{"compound": "trigonal Li₂ScSn₂V", "space_group": "P3̄m1", "method": "DFT-r2SCAN", "largest atomic moment [μB]": 2.58, "magnetisation [T]": 0.00, "size of the spin polarisation at Fermi level [%]": 0.0, "lead of parallel spins over the best other order [meV per magnetic atom]": -63.9}
{"compound": "cubic Li₂O", "space_group": "Fm3̄m", "method": "DFT-r2SCAN", "static permittivity": 7, "observed": "static permittivity 8.8 (polycrystal, 298 K)"}
{"compound": "monoclinic Cr₂O₅P", "space_group": "C2/c", "method": "r²SCAN+U", "density [g/cm³]": 3.99, "energy above competing phases [meV/atom]": 38}
{"compound": "TlLuF6", "space_group": "P21/m", "method": "DFT-r2SCAN", "energy of formation [eV per atom]": -3.2}